First-principles data

When Fm-3m Ag(111) on R-3m NiCl2(0001) is calculated with r2SCAN+rVV10 with HSE06 band edges (remark: this method failed a lab check: a barrier's change between two metals on one substrate), the n-type SBH is 1.18 eV and the p-type SBH is 3.05 eV. We ran DFT (r2SCAN) on the (210) face of VNiGe in Pnma, No. 62 (Ge termination above V) and found that its local moment on the vanadium atoms nearest the surface is 1.88 μ_B. We ran DFT (r2SCAN) on Ca<sub>4</sub>SnS<sub>5</sub> in I4, No. 79 (at a temperature of 300 K) and found that its κ<sub>ph</sub> ∥ a is 4.1 W/(m·K), its b-direction phonon thermal conductivity k<sub>ph</sub> is 4.1 W/(m·K) and its κ<sub>lat</sub> (c axis) is 5.2 W/(m·K). We ran DFT (r2SCAN) on Al_Ge or Al_Si at the Ge/Si(111) interface (1.95×10¹⁴ cm⁻²) and found that its energy of segregation from the silicon interior to the interface is -0.60 eV, its energy of segregation from the germanium interior to the interface is 0.07 eV and its partition energy ΔE<sub>part</sub> (in Ge relative to in Si) is -0.68 eV. We ran r2SCAN with HSE06 band edges on Si vacancy in Cd2GeSiP4 in I-4 (in the growth that favours it most) and found that its defect formation energy E^f for a mid-gap Fermi level is 1.75 eV. When ICl in P2<sub>1</sub>/c, No. 14 is calculated with r2SCAN+rVV10, the mean atoms-in-molecules (AIM) basin volume for I is 37.0 Å^3 and the mean atoms-in-molecules (AIM) basin volume for Cl is 29.7 Å^3. When the (010) surface of CdGeN2 in Pna21 (ending in N over CdGe, from the bulk band edges) is calculated with DFT (r2SCAN), the valence band maximum below the vacuum level is 6.12 eV. We ran r2SCANh on Zn<sub>8</sub>RhGe<sub>6</sub>TaO<sub>24</sub> in P-1, No. 2 and found that its net magnetic moment μ is 0.00 μB/atom.